DFT results

Q: What does HSE give for orthorhombic Be3MgTe4 (Pmn21, #31) (carriers: holes)?
A: The minimum effective mass of holes over all directions at the HSE06 level is 0.34 m_e, the HSE06 hole effective mass along the heaviest direction is 0.95 m_e, the assured HSE06 hole DOS effective mass is 0.46 m_e, the hole Fermi surface complexity factor (HSE06) is 0.9, the assured Nv*K* for holes (HSE06) is 0.9 and the minimum vertical separation between the two highest valence bands near the VBM (HSE06) is 0.08 eV.